r2SCAN+rVV10 predicts that Mg4ZnSe5 [R3m] has a total spin moment per formula unit of 0.00 μB.